DFT results

According to DFT-r2SCAN, LaCu11Al (C2/m) has an energy above the ground-state hull of 40 meV per atom, an E$_{coh}$ per atom of 3.98 eV/atom, a Fermi-level density of states of 0.33 per eV per atom, a bare linear specific-heat coefficient γ$_{b}$ of 10.3 mJ/(mol K²) and a density of 8.11 g/cm³. According to DFT-r2SCAN, Sc2HfZr4 (R3m) has an E$_{coh}$ per atom of 5.28 eV/atom, a Fermi-level density of states of 0.97 per eV per atom, a bare linear specific-heat coefficient γ$_{b}$ of 16.10 mJ/(mol K²), a density of 6.36 g/cm³ and a formation energy with SOC of 0.025 eV/atom. At the DFT-r2SCAN level, ScMn$_{5}$Al$_{7}$ (Imm2, no. 44) shows an energy above the ground-state hull of 74 meV per atom, an E$_{coh}$ per atom of 3.78 eV/atom, a Fermi-level density of states of 0.52 per eV per atom, a bare linear specific-heat coefficient γ$_{b}$ of 16.0 mJ/(mol K²) and a density of 4.30 g/cm³. According to PBEsol+DMFT, TaVIr$_{2}$ (P4/mmm, no. 123) ((1+1) SL) has a Sommerfeld coefficient of 9.732 mJ/(mol K²). At the PBEsol+DMFT level, Ti$_{4}$AgZn (P4/mmm, no. 123) shows a Sommerfeld coefficient of 12.024 mJ/(mol K²). According to r²SCAN+rVV10, harmonic, Tb$_{3}$Sb$_{2}$Te (C2/c, no. 15) has a max. phonon freq. (r2SCAN) of 159 cm-1, a vibrational entropy S$_{vib}$ at 298 K (r2SCAN) of 258.6 J/(mol K), a r2SCAN most negative phonon frequency (0 if no imaginary modes) of 0 cm-1, a one-dimensional root-mean-square displacement of tellurium at 0 K from r2SCAN of 0.0365 angstrom, a mean vibration frequency of tellurium atoms with the r²SCAN meta-GGA of 114 cm-1 and a tellurium mean force constant ⟨F⟩ calculated with r2SCAN of 105 N/m. At the r²SCAN+rVV10 level, Sr$_{8}$As$_{3}$P$_{2}$ (Cmmm, no. 65) shows an energy above the ground-state hull of 102 meV per atom, an E$_{coh}$ per atom of 3.63 eV/atom, a Fermi-level density of states of 0.18 per eV per atom, a bare linear specific-heat coefficient γ$_{b}$ of 5.6 mJ/(mol K²) and a density of 3.96 g/cm³. According to DFT-r2SCAN, Sc$_{2}$Fe$_{3}$Si (P6$_{3}$/mmc, no. 194) has a constant-volume heat capacity at 50 K of 16.2 J/(mol K), a constant-volume heat capacity at 100 K of 69.0 J/(mol K), a constant-volume heat capacity at 200 K of 120.0 J/(mol K), a constant-volume heat capacity at 298 K of 135.0 J/(mol K), a constant-volume heat capacity at 600 K of 145.8 J/(mol K) and a constant-volume heat capacity at 1000 K of 148.2 J/(mol K).